Calculated properties

Formula & Space group & Case & Method & Result \\
\hline
IrRh₆Cr & P4/mmm & - & r²SCAN & K_0 268 GPa \\
Ag3In4 & P-3 & - & r²SCAN & electron occupation of the 4d subshell per silver atom 9.8; centroid of the occupied Ag 4d PDOS (E_F = 0) -5.33 eV; electron occupation of the 5s subshell per indium atom 1.3; centroid of the occupied In 5s PDOS (E_F = 0) -5.12 eV; electron occupation of the 5p subshell per indium atom 2.0; centroid of the occupied In 5p PDOS (E_F = 0) -3.45 eV \\
Fe₁₃Ge₃ & Pm-3m & biaxially strained by +1.5% in the (001) plane & r²SCAN & density of electronic states g(E) within roughly 0.4 eV on either side of the Fermi level 0.628 states/eV per atom; spin polarization ratio near the Fermi energy -43.93 %; maximum spin magnetic moment on a single atom 2.890 μB \\
Al₂MgSiN₄ & I-42m & - & r²SCAN & Fröhlich α (electrons) 0.801; electron polaron binding energy 89 meV; polaron mass for electrons 0.46 m_e; ⟨ħω_LO⟩ 110 meV \\
CuCdAlS3 & Cm & - & r²SCAN & K_0 76 GPa \\
Dy2Rh3Si5 & Ibam & - & r²SCAN & average QTAIM atomic volume of Dy 15.6 Å^3; average QTAIM atomic volume of Rh 19.7 Å^3; average QTAIM atomic volume of Si 14.4 Å^3 \\
alpha-strontium bromide & - & - & r2SCAN+rVV10 & bulk-to-shear modulus ratio 1.89; longitudinal elastic wave velocity (v_l) 3.31 km s⁻¹; shear wave velocity 1.84 km s⁻¹; average sound velocity 2.05 km s⁻¹; Debye temperature 193 K; minimum lattice thermal conductivity κ_min 0.39 W/(m·K) \\
Ag2CuBiO4 & P1 & - & GGA-PBEsol & volume 14.6 Å³ per atom \\